DFT results

In3AsS3 in Cm was studied in r²SCAN + SOC (remark: The undoped crystal's own electrons and holes change the coefficient by 10 μV/K or more up to 10¹⁹ per cm³ at 900 K, and the second set's often at heavier doping and lower temperature too. Those values hang on the gap, and on giving electrons and holes the same relaxation time. r2SCAN usually makes a gap too narrow. HSE06 gives these bands a gap of 1.25 eV), where its intrinsic thermopower at 600 K with a scattering rate proportional to the density of states equals -621 μV/K and its intrinsic thermopower at 900 K with a scattering rate proportional to the density of states equals -409 μV/K.
Within HSE06 + SOC, Sn2Te5 in C2/m is found to have an intrinsic thermopower at 300 K with a scattering rate proportional to the density of states of 78 μV/K, an intrinsic thermopower at 600 K with a scattering rate proportional to the density of states of 106 μV/K and an intrinsic thermopower at 900 K with a scattering rate proportional to the density of states of 130 μV/K.
CuGaSeS in Cc was studied in HSE06 + SOC, where its intrinsic thermopower at 900 K with a scattering rate proportional to the density of states equals -959 μV/K.
Within HSE06 + SOC, Sr2CaBi2 in P-3m1 is found to have an intrinsic thermopower at 300 K with a scattering rate proportional to the density of states of -522 μV/K, an intrinsic thermopower at 600 K with a scattering rate proportional to the density of states of -286 μV/K and an intrinsic thermopower at 900 K with a scattering rate proportional to the density of states of -199 μV/K.
cubic antiperovskite Ca3PN was studied in HSE06 + SOC, where its intrinsic thermopower at 900 K with a scattering rate proportional to the density of states equals -238 μV/K.
WMo3Se4S4 in P3m1 was studied in r²SCAN + SOC (remark: The undoped crystal's own electrons and holes change the coefficient by 10 μV/K or more up to 10¹⁸ per cm³ at 600 K and up to 10¹⁹ at 900 K, and the second set's often at heavier doping and lower temperature too. Those values hang on the gap, and on giving electrons and holes the same relaxation time. r2SCAN usually makes a gap too narrow. HSE06 gives these bands a gap of 0.90 eV), where its intrinsic thermopower at 600 K with a scattering rate proportional to the density of states equals -157 μV/K and its intrinsic thermopower at 900 K with a scattering rate proportional to the density of states equals -169 μV/K.
AgCd2GaTe4 in I-42m was studied in r²SCAN + SOC (remark: The undoped crystal's own electrons and holes change the coefficient by 10 μV/K or more up to 10¹⁸ per cm³ at 900 K, and the second set's often at heavier doping and lower temperature too. Those values hang on the gap, and on giving electrons and holes the same relaxation time. r2SCAN usually makes a gap too narrow. HSE06 gives these bands a gap of 1.18 eV), where its intrinsic thermopower at 600 K with a scattering rate proportional to the density of states equals -663 μV/K and its intrinsic thermopower at 900 K with a scattering rate proportional to the density of states equals -438 μV/K.
Within r²SCAN + SOC, MgHgZn2Se4 in I-42m is found to have an intrinsic thermopower at 900 K with a scattering rate proportional to the density of states of -768 μV/K.
MgSc2HfN4 in P2/m was studied in r²SCAN + SOC (remark: The undoped crystal's own electrons and holes change the coefficient by 10 μV/K or more up to 10¹⁸ per cm³ at 300 K, up to 10²⁰ at 600 K and up to 10²⁰ at 900 K, and the second set's often at heavier doping and lower temperature too. Those values, of which some even have their sign reversed, hang on the gap, and on giving electrons and holes the same relaxation time. r2SCAN usually makes a gap too narrow. HSE06 gives these bands a gap of 0.72 eV), where its intrinsic thermopower at 300 K with a scattering rate proportional to the density of states equals -253 μV/K, its intrinsic thermopower at 600 K with a scattering rate proportional to the density of states equals -187 μV/K and its intrinsic thermopower at 900 K with a scattering rate proportional to the density of states equals -156 μV/K.
La2GeI2 in R-3m was studied in r²SCAN + SOC (remark: The undoped crystal's own electrons and holes change the coefficient by 10 μV/K or more up to 10¹⁹ per cm³ at 600 K and up to 10²⁰ at 900 K, and the second set's often at heavier doping and lower temperature too. Those values, of which some even have their sign reversed, hang on the gap, and on giving electrons and holes the same relaxation time. r2SCAN usually makes a gap too narrow. HSE06 gives these bands a gap of 0.60 eV), where its intrinsic thermopower at 300 K with a scattering rate proportional to the density of states equals -509 μV/K, its intrinsic thermopower at 600 K with a scattering rate proportional to the density of states equals -455 μV/K and its intrinsic thermopower at 900 K with a scattering rate proportional to the density of states equals -347 μV/K.
Within r²SCAN + SOC, MoAl5 in P6_322 (remark: The undoped crystal's own electrons and holes change the coefficient by 10 μV/K or more up to 10²¹ per cm³ at 300 K, up to 10²¹ at 600 K and up to 10²¹ at 900 K, and the second set's often at heavier doping and lower temperature too. Those values, of which some even have their sign reversed, hang on the overlap, and on giving electrons and holes the same relaxation time. HSE06 gives these bands no gap) is found to have an intrinsic thermopower at 300 K with a scattering rate proportional to the density of states of 8 μV/K, an intrinsic thermopower at 600 K with a scattering rate proportional to the density of states of 12 μV/K and an intrinsic thermopower at 900 K with a scattering rate proportional to the density of states of 14 μV/K.
Li2NbO3 in C2/m was studied in r²SCAN + SOC (remark: The undoped crystal's own electrons and holes change the coefficient by 10 μV/K or more up to 10¹⁸ per cm³ at 600 K and up to 10¹⁹ at 900 K, and the second set's often at heavier doping and lower temperature too. Those values hang on the gap, and on giving electrons and holes the same relaxation time. r2SCAN usually makes a gap too narrow. HSE06 gives these bands a gap of 1.64 eV), where its intrinsic thermopower at 600 K with a scattering rate proportional to the density of states equals 19 μV/K and its intrinsic thermopower at 900 K with a scattering rate proportional to the density of states equals -15 μV/K.
Ir4Si5 in P21/m was studied in r²SCAN + SOC (remark: The undoped crystal's own electrons and holes change the coefficient by 10 μV/K or more up to 10²¹ per cm³ at 300 K, up to 10²¹ at 600 K and up to 10²¹ at 900 K, and the second set's often at heavier doping and lower temperature too. Those values, of which some even have their sign reversed, hang on the overlap, and on giving electrons and holes the same relaxation time. HSE06 gives these bands no gap), where its intrinsic thermopower at 300 K with a scattering rate proportional to the density of states equals -8 μV/K, its intrinsic thermopower at 600 K with a scattering rate proportional to the density of states equals -16 μV/K and its intrinsic thermopower at 900 K with a scattering rate proportional to the density of states equals -23 μV/K.
Within HSE06 + SOC, AuIn5S8 in F-43m is found to have an intrinsic thermopower at 600 K with a scattering rate proportional to the density of states of -362 μV/K and an intrinsic thermopower at 900 K with a scattering rate proportional to the density of states of -223 μV/K.
Within HSE06 + SOC, CuAlTe2 in Pm is found to have an intrinsic thermopower at 600 K with a scattering rate proportional to the density of states of 183 μV/K.
Ag5(PO4)Te in P4/nmm was studied in r²SCAN + SOC (remark: The undoped crystal's own electrons and holes change the coefficient by 10 μV/K or more up to 10¹⁹ per cm³ at 900 K, and the second set's often at heavier doping and lower temperature too. Those values hang on the gap, and on giving electrons and holes the same relaxation time. r2SCAN usually makes a gap too narrow. HSE06 gives these bands a gap of 1.37 eV), where its intrinsic thermopower at 600 K with a scattering rate proportional to the density of states equals -571 μV/K and its intrinsic thermopower at 900 K with a scattering rate proportional to the density of states equals -386 μV/K.
Within HSE06 + SOC, Sr2Sn(Se4)(OH)6·6H2O in P-1 is found to have an intrinsic thermopower at 900 K with a scattering rate proportional to the density of states of -840 μV/K.
SrCaP2 in P-62m was studied in HSE06 + SOC, where its intrinsic thermopower at 600 K with a scattering rate proportional to the density of states equals -130 μV/K and its intrinsic thermopower at 900 K with a scattering rate proportional to the density of states equals 46 μV/K.
Within r²SCAN + SOC, TbRuAsO in P4/nmm (remark: The undoped crystal's own electrons and holes change the coefficient by 10 μV/K or more up to 10²¹ per cm³ at 300 K, up to 10²¹ at 600 K and up to 10²¹ at 900 K, and the second set's often at heavier doping and lower temperature too. Those values hang on the overlap, and on giving electrons and holes the same relaxation time. r2SCAN can close a real gap. In the DFT code and without spin-orbit coupling, HSE06 gives these bands no gap) is found to have an intrinsic thermopower at 300 K with a scattering rate proportional to the density of states of 4 μV/K, an intrinsic thermopower at 600 K with a scattering rate proportional to the density of states of -1 μV/K and an intrinsic thermopower at 900 K with a scattering rate proportional to the density of states of -11 μV/K.